Formula, Space group, Method, Result
VHf₂Se₄S₂, C2/m, PBEsol+DMFT, Sommerfeld coefficient 44.082 mJ/(mol K²)
Sc₂Zr₄N₃S₃, C2/c, r²SCAN, hull distance 57 meV per atom; energy of cohesion 6.45 eV atom⁻¹; density of states at the Fermi energy 0.37 per eV per atom; Sommerfeld constant without mass enhancement 10.4 mJ/(mol K²); density 5.57 g/cc
Eu₂Pd₃Si, R-3m, r²SCAN, hull distance 17 meV per atom; energy of cohesion 4.35 eV atom⁻¹; density of states at the Fermi energy 0.61 per eV per atom; Sommerfeld constant without mass enhancement 8.64 mJ/(mol K²); density 9.49 g/cc
In2Al2AsBi3, P-4m2, r²SCAN, lowest ω_opt(Γ) (< 0 if imaginary) 18.96 cm-1; mean coefficient of linear thermal expansion at T = 300 K 4.993 10⁻⁶/K; Grüneisen parameter at 300 K 0.583; Cp(300 K) 190.16 J/(mol K); entropy at 298.15 K 333.20 J/(mol K)